Calculated properties

When Rb2ZnAlAs2Br [#119] is calculated with r2SCAN with spin-orbit coupling, the VBM spin splitting (r2SCAN) is 0.000 meV, the coefficient of the k-linear term in the valence-band-edge spin splitting calculated with r2SCAN is 0.00 eV Å, the r2SCAN Rashba fraction of the VBM spin texture is 0.00 %, the r²SCAN spin-splitting energy ΔE at the CBM is 0.000 meV and the CBM k-linear spin-splitting strength (r2SCAN+SOC) is 0.03 eV Å.